Simulation summary

Mn3GaC (manganese gallium carbide) [Pm-3m, No. 221] by DFT (LDA) (remark: other calculations of this phase find no net moment) => net magnetic moment 5.67 μB/formula unit
calcium carbonate (CaCO3) [Cmcm, No. 63] by DFT-r2SCAN => total magnetic moment 0.00 μB/formula unit
cubic perovskite AgNiF3 by DFT-r2SCAN => total magnetic moment 0.00 μB per formula unit
hexagonal tungsten silicide [P6_222, No. 180] by r2SCAN+rVV10 => total spin moment 0.00 μB per formula unit
Cu2HfO5 (copper hafnium oxide) [Imm2, No. 44] by DFT-r2SCAN => magnetic moment 0.00 μB per formula unit
V3S5Se [P3m1] by rVV10 (remark: another spin order may be lower) => magnetic moment 2.60 μB per formula unit
Cs4Sn2Br3Cl9 [P4mm, No. 99] by DFT-r2SCAN => M_tot 0.00 μB per formula unit
Co5Pd3 [P3m1] by DFT-PBEsol (remark: another spin order may be lower) => M_tot 9.65 μB per formula unit
BeCN2 [Pc] by DFT-r2SCAN => magnetic moment 0.00 μB per formula unit
Cs2TlCuF6 (cesium thallium copper fluoride) [Fm-3m, No. 225] by DFT-HSE06 => magnetic moment 0.00 μB/formula unit
RbMnSe2 (rubidium manganese selenide) [I-4m2, No. 119] by DFT-r2SCAN => magnetic moment 4.0 μB per formula unit
Sc2InN2 (scandium indium nitride) [P-3m1, No. 164] by DFT-r2SCAN => magnetic moment per formula unit 0.00 μB
Nb-Co compound NbCo3 [P6_3mc, No. 186] by BEEF-vdW => total magnetic moment 3.18 μB per formula unit
V6AlGe (vanadium aluminum germanide) [Pm-3, No. 200] by DFT (LDA) (remark: doubtful) => total spin moment 0.00 μB/formula unit
W-Re-Rh compound WReRh [Ama2, No. 40] by DFT-r2SCAN => M_tot 0.00 μB per formula unit
manganese dichloride (MnCl2) [Pbcn, No. 60] by r2SCAN+U => magnetic moment 0.00 μB per formula unit